DFT results

Compound; System; Functional; Remark; Lowest stable charge state [e]
low quartz (silicon dioxide); defect pair of a B atom occupying a Si lattice site and a N atom occupying an O lattice site (B_Si–N_O); HSE06; shallow levels aren't counted; -2